CrMnCoSi (F-43m); GGA-PBEsol (remark: doubtful); unit-cell volume 175.0 Å³; number of formula units Z 4
ScTaF8 (Pm-3m); r²SCAN+rVV10; unit cell volume (Z = 1) 110.3 Å³
Li3Pr2Mg5Bi6 (R3m); r2SCAN meta-GGA; cell volume V (hexagonal axes) 1355 Å³; number of atoms in the cell 48
Si3Ge7C2 (Cm); r2SCAN meta-GGA; conventional cell volume 433.8 Å³; number of formula units Z 2
Na2BaGeTe4 (I-42m); r²SCAN+rVV10; conventional cell volume (Z = 2) 515.4 Å³
Mg5Tl (R3); r2SCAN meta-GGA; conventional cell volume (hexagonal axes, 54 atoms) 1268 Å³
TaNbSiC3 (P3m1); HISS; unit cell volume (6 atoms) 75.93 Å³
NaZnSn (P63/mmc); SevenNet-0 (machine-learned potential) (remark: doubtful: it relaxed to a cell whose proportions differ from the given one's by over 8%); cell volume V (6 atoms) 135.3 Å³
rock-salt YSb (Fm-3m); GGA-PBE; unit cell volume 238.7 Å³; number of formula units Z 4
B2 rubidium iodide; r²SCAN+D3(BJ); unit cell volume 84.28 Å³; number of atoms in the cell 2
Ni9ZnAs2 (I4/mmm); r2SCAN meta-GGA; unit cell volume 267.6 Å³; number of formula units Z 2; volume per atom 11.15 Å³
PrPt (Pnma); r²SCAN+rVV10; unit cell volume 194.0 Å³; number of formula units Z 4
Mn3Co4Ge (R-3m); r2SCAN meta-GGA; cell volume (hexagonal axes) 275.5 Å³; number of atoms in the cell 24
half-Heusler hafnium nickel tin; r2SCAN meta-GGA; unit cell volume (12 atoms) 223.5 Å³
Ga3P2As (Cm); GGA-PBEsol; unit cell volume (Z = 4) 501.8 Å³
iridium dioxide (P42/mnm); HISS; cell volume V (Z = 2) 61.91 Å³